DFT results

With r2SCAN, we obtain for monoclinic Rh2Al8Si (C2/m, no. 12) (remark: metallic, and in good metals electrons carry most of the heat) a bulk modulus divided by modulus of rigidity of 1.82, a P-wave velocity V_P of 6.98 km/s, a transverse acoustic velocity of 3.93 km/s, a Debye sound velocity v_D of 4.38 km/s, a Debye temperature (Θ_D) of 526 K and a κ_min of 1.3 W m⁻¹ K⁻¹.
Calculations on rhombohedral Ta2Fe3Co (R-3m, no. 166) with r2SCAN (remark: metallic, and in good metals electrons carry most of the heat) yield a bulk modulus divided by modulus of rigidity of 2.43, a P-wave velocity V_P of 5.05 km/s, a transverse acoustic velocity of 2.60 km/s, a Debye sound velocity v_D of 2.91 km/s, a Debye temperature (Θ_D) of 368 K and a κ_min of 1.0 W m⁻¹ K⁻¹.